DFT (PBE) gives K4CaSb2 [P-4m2, tetragonal] a unit cell volume of 265.2 Å³, a number of atoms in the cell of 7 and a volume per atom of 37.89 Å³.
EAM (force field) gives ZrPd3Au2 [Cmmm, orthorhombic] a conventional cell volume (12 atoms) of 205.5 Å³.
PET-OMat-S (machine-learned potential) gives CaAl2Si2-type BaCd2As2 [P-3m1] a unit cell volume of 142.3 Å³ and a number of atoms in the cell of 5.
PET-OMat-S (machine-learned potential) gives Hf2ZrAu3Ag3Zn3 [Imm2, orthorhombic] a unit cell volume (Z = 2) of 427.4 Å³.
r2SCAN meta-GGA predicts that MgBeO2 [I-42d, tetragonal] has a unit cell volume of 144.5 Å³, a number of formula units Z of 4 and a volume per atom of 9.030 Å³.
DFT (PBEsol) predicts that Pd2CuSn [Pmmm] has a unit cell volume (Z = 4) of 241.9 Å³ and a volume per atom of 15.12 Å³.
r2SCAN+rVV10 predicts that Sn5PSe4 [I4/mmm, tetragonal] has a conventional cell volume (20 atoms) of 512.8 Å³ and a volume per atom of 25.64 Å³.
SevenNet-l3i5 (machine-learned potential) gives Hf5Al2C3 [R-3m, rhombohedral] a unit cell volume (hexagonal axes) of 480.3 Å³ and a number of formula units Z of 3.
optB86b-vdW gives wurtzite GaAs a cell volume (4 atoms) of 92.94 Å³.
DFT (PBEsol) gives Sn5SSe2Te2 [R3m] a unit cell volume (hexagonal axes, 30 atoms) of 826.2 Å³ and a volume per atom of 27.54 Å³.
r2SCAN meta-GGA predicts that BaCd2InSn [P4/nmm, tetragonal] has a unit cell volume of 293.0 Å³, a number of formula units Z of 2 and a volume per atom of 29.30 Å³.
DFT (PBEsol) gives LiAl2 [Fm-3m, cubic] a unit cell volume of 210.3 Å³ and a number of formula units Z of 4.